r2SCAN+U run on MnRuO4 (I41md), at 600 K finished: lattice contribution to the thermal conductivity = 12 W/m·K, isotopically pure lattice thermal conductivity = 13 W/m·K, lattice thermal conductivity at a grain size of 100 nm = 8.9 W/m·K, thermal diffusivity α (lattice only) = 3.3 mm²/s, volumetric specific heat at constant volume = 3.77 MJ/(m³ K), heat-capacity-weighted anharmonic linewidth-to-frequency ratio in percent = 1.8
r2SCAN+rVV10 run on Y(NH3)Br3 (P-1) finished: hole effective mass at 5° from the a axis = 0.75 m0, effective mass of holes in a direction inclined at 6° to [01−1] = 4.1 m0, effective mass of holes in a direction inclined at 14° to [1−1−1] = 26 m0
DFT-r2SCAN run on SrAl12 (I4/mmm) finished: electric field gradient (EFG) Vzz at strontium nuclei = 0.20 ×10²¹ V/m², strontium electric field gradient (EFG) asymmetry parameter = 0.00, Sr quadrupolar coupling constant CQ (absolute value) = 1.50 MHz, Sr NQR frequency ν_NQR (highest line) = 0.250 MHz
DFT-r2SCAN run on YMnFeB2 (I-4m2) finished: electric field gradient (EFG) Vzz at yttrium nuclei = -7.63 ×10²¹ V/m², yttrium electric field gradient (EFG) asymmetry parameter = 0.00, electric field gradient (EFG) Vzz at manganese nuclei = 3.32 ×10²¹ V/m², manganese electric field gradient (EFG) asymmetry parameter = 0.00, Mn quadrupolar coupling constant CQ (absolute value) = 26.5 MHz, Mn NQR frequency ν_NQR (highest line) = 7.95 MHz
DFT-r2SCAN run on La2NiO4 (I4/mmm), [100], [001] shear strain component = +5.4% (remark: not the ground state) finished: magnetic moment per atom = 0.28 μB/atom
r2SCAN+U run on Mn5VO8 (C2/m) finished: effective mass of holes along c* = 2.4 m0, hole eff. mass (b direction) = 3.5 m0, hole effective mass along a = 10 m0
DFT-r2SCAN run on MgZn2S3 (Imm2) (remark: signs depend on the cell's orientation) finished: e15 coefficient = -0.22 C m⁻², e24 coefficient = 0.20 C m⁻², e31 coefficient = -0.16 C m⁻², e32 coefficient = 0.19 C m⁻², e33 coefficient = -0.01 C m⁻²
DFT-r2SCAN run on La3CeO4Se3 (Amm2) finished: average QTAIM atomic volume of La = 20.0 Å^3, average QTAIM atomic volume of Ce = 18.6 Å^3, average QTAIM atomic volume of O = 14.4 Å^3, average QTAIM atomic volume of Se = 31.4 Å^3
DFT-PBEsol run on ZrPdCu4 (F-43m) finished: atomic volume = 13.2 Å3/atom
PBEsol+DMFT at 600 K with a fixed double counting, paramagnetic run on Ti3Se (Cmcm) finished: charge gap of the paramagnetic DMFT solution = 0.0 eV, mass enhancement m*/m from DFT+DMFT = 1.23, DMFT electronic specific heat coefficient per formula unit = 8.8 mJ/(mol K²), largest unscreened (instantaneous) local moment along one axis within DMFT = 1.67 Bohr magnetons, largest screened local moment along one axis from paramagnetic DMFT = 0.18 Bohr magnetons
r2SCAN+rVV10 run on Cs4Ac3BiS8 (R-3m) finished: distance to the convex hull = 7 meV atom⁻¹, energy of cohesion = 4.48 eV per atom, ρ_calc = 5.20 g/cm^3, energy of formation including the spin-orbit interaction = -1.847 eV per atom
r2SCAN and r2SCAN+rVV10 run on Ag2MgSnTe4 (I-4) finished: frequency of the highest polar LO mode = 261 cm-1